First-principles data

| crystal | space group | case | functional | remark | WF [eV] | lab value |
|---|---|---|---|---|---|---|
| Ag2 In3 La3 Pd1(11$\bar{2}$0) | P$\bar{6}$2m | In-terminated, with 2 La beneath | r2SCAN | - | 2.8 | - |
| Ru6Pt | R-3m | (11-20) surface, 6.7 Å film | r2SCAN+SOC | - | 4.5 | - |
| Cu2 Dy1 Ga1 O7 Sr2(3 1 0) | Ima2 | Cu-terminated, with SrO$_{2}$ beneath | r2SCAN | - | 4.1 | - |
| As2 Cu1 Y1(1 0 2) | P4/nmm | CuAs-terminated, with Y beneath | r2SCAN | - | 3.9 | - |
| La1 O1 Sn1(1 0 2) | P4/nmm | - | r2SCAN | - | 2.9 | - |
| Mo1 V3(1 1 0) | Cmcm | 9.8 Å thick film | r2SCAN | - | 4.0 | - |
| Li2 Sb3 Sc6 Se6(0001) | P$\bar{3}$1m | - | PBEsol | - | 3.8 | - |
| YbZnPb | P63mc | (10-10) surface, 12.2 Å film | LDA | - | 4.4 | - |
| C1 Nb2 S1 Se1 | - | neutral S-site vacancy in a sheet, 35-atom simulation cell | LDA | doubtful | 5.3 | - |
| Nb1 W3(1 1 0) | Fm$\bar{3}$m | 9.0 Å thick film | HSE06 | - | 4.7 | - |
| Cd1 Pt1 Rb2(1 1 0) | Cmcm | - | r2SCAN | - | 1.6 | - |
| CeCr2Al20 | Fd-3m | (111) surface, ending in 3 Al over 3 Al and 6 Al | r2SCAN | - | 4.4 | - |
| LaMg2Ni9 | R-3m | (01-15) surface | r2SCAN | - | 3.7 | - |
| Mg3 Ni2(2 2 1) | P4/mbm | non-spin-polarized | r2SCAN | - | 3.7 | - |
| Co1 Nd1 Si3(1 0 0) | I4mm | Co1 Nd1 Si3-terminated, with Co1 Nd1 Si3 beneath | r2SCAN | - | 4.0 | - |
| Mo2 O5(1 2 0) | I$\bar{4}$ | - | r2SCAN | - | 4.7 | - |
| Mo1 N2 Zr1(0 1 1) | Pnma | - | r2SCAN | - | 2.7 | - |
| Al1 Cu4 Zn1(0 1 0) | C2/m | 5.2 Å thick film | EV93 | - | 3.8 | - |
| N3 Ti2 Zr2(0 0 1) | C2/m | - | r2SCAN | - | 3.5 | - |
| Cu2 Gd2 In1(1 1 0) | P4/mbm | terminated by half a layer of In, with Gd beneath | r2SCAN | - | 3.7 | - |
| delta-MoN | P63mc | (10-10) surface, ending in 2 N over Mo | r2SCAN | - | 4.3 | MoN (phase not stated): work function 5.33 eV (capacitor top electrode material) |
| Ga3 Pt1 Ru2 | - | (010) slab, film thickness ~13 Å, {110}-oriented with respect to the parent cubic axes, Fe in place of the outermost Ru | PBEsol | - | 4.5 | - |
| V4AuCuC2 | P-6m2 | (11-20) surface, 7.2 Å film | HSE06 | - | 3.9 | - |
| B2 C1 Rh2 Th1(1 0 0) | I4/mmm | 7.7 Å thick film | PBEsol | - | 4.3 | - |
| SrInP | P4/nmm | (100) surface, 6.4 Å film | HSE06 | - | 3.7 | - |
| O4 Sr3 Y1(1 0 5) | I4/mmm | - | r2SCAN | - | 2.9 | - |
| delafossite CoPtO$_{2}$(10$\bar{1}$1) | - | terminated by half a layer of Co, with O beneath | r2SCAN+U | - | 4.3 | - |
| WMoO4 | P-1 | (10-1) surface | r2SCAN | - | 4.0 | - |
| Ta2WOs | Fm-3m | (331) surface | r2SCAN | - | 4.5 | - |
| Nb5Si3B | P63/mcm | (0001) surface, ending in half a plane of Nb2B over Nb3Si3 | r2SCAN | - | 3.5 | - |
| SmNi2Sn2 | P4/nmm | (100) surface, no spin | r2SCAN | - | 4.2 | - |
| Ni1 Sn1 Y1(0001) | P$\bar{6}$2m | Y$_{3}$Ni-terminated, with Ni$_{2}$Sn$_{3}$ beneath | r2SCAN | - | 3.0 | - |